Simulation summary

Al2Si2S5O in Cm
functional: r2SCAN
ΔHf: -1.18 eV/atom

Cs4CaSn3Se9 in R3
functional: r²SCAN+rVV10
ΔHf: -1.15 eV/atom

Zn3GdO4 in P21/m
functional: r2SCAN
ΔHf: -2.11 eV/atom

Pd2Mn3 in P2/m
functional: r²SCAN+rVV10
ΔHf: -0.41 eV/atom

NbFeSr4O8 in Cmmm
functional: r²SCAN+U
ΔHf: -2.99 eV/atom

BaCuZn2 in R3m
functional: r2SCAN
ΔHf: -0.19 eV/atom

AlCuTa in Imma
functional: HSE06
ΔHf: -0.29 eV/atom

Zn5Pt3 in Cmmm
functional: r2SCAN
ΔHf: -0.51 eV/atom

Ti6ON2 in P-31m
functional: r2SCAN
ΔHf: -1.62 eV/atom

Sr4PBiO in I4mm
functional: PBEsol+D3
ΔHf: -1.73 eV/atom

PdHfSc2 in P4/mmm
functional: r2SCAN
ΔHf: -0.40 eV/atom

BSe in Fmm2
functional: optPBE-vdW
ΔHf: -0.14 eV/atom

Li6SbO5I in F-43m
functional: SevenNet-l3i5 (machine-learned potential)
ΔHf: -1.70 eV/atom

CrPt5 in Cm
functional: r2SCAN
remark: doubtful: it includes the strain energy of another functional's geometry
ΔHf: -0.11 eV/atom

Pt6Co5W in Cmmm
functional: r2SCAN
ΔHf: -0.16 eV/atom

GaIn3TeSe2S in Cm
functional: rVV10
ΔHf: -0.44 eV/atom

CrTl4I6 in Cccm
functional: r²SCAN+U+rVV10
ΔHf: -0.69 eV/atom

Ca3Sr3As4P2 in P-62m
functional: SCAN
remark: doubtful: it includes the strain energy of another functional's geometry
ΔHf: -1.23 eV/atom

Ga7Be3Ir10 in P4mm
functional: r2SCAN
ΔHf: -0.51 eV/atom

Pd8Fe2Ti in C2/m
functional: r2SCAN
ΔHf: -0.31 eV/atom

SnMnSe4 in P2/m, 2D sheet, 1 layer thick
functional: rVV10
ΔHf: -0.24 eV/atom

CrMoF7 in P-1
functional: HSE06+D3
ΔHf: -2.74 eV/atom

In5Ni2Ba in Immm
functional: r2SCAN
ΔHf: -0.37 eV/atom

MnNb2Te4 in C2/m
functional: r2SCAN
ΔHf: -0.55 eV/atom

Zn3InO4 in I-42m
functional: LDA
ΔHf: -1.51 eV/atom

Li2SiO3 in Cmc21
functional: BLYP
ΔHf: -2.67 eV/atom
observed: formation enthalpy -1648.1 kJ/mol (298 K)

LaBaO in P4/nmm
functional: r2SCAN
ΔHf: -2.03 eV/atom

BiSbMgO6 in P42/mnm, random solid solution
functional: r2SCAN
ΔHf: -1.66 eV/atom

LaCa in P-3m1
functional: PBEsol
ΔHf: 0.05 eV/atom

K2TeO3 in P-3
functional: r2SCAN
ΔHf: -1.64 eV/atom

Sn4Ca4Sr3Ba in Pm
functional: WC
remark: doubtful: it includes the strain energy of another functional's geometry
ΔHf: -0.72 eV/atom

Bi4Cd2Mg3Ba in P-3m1
functional: r2SCAN
ΔHf: -0.44 eV/atom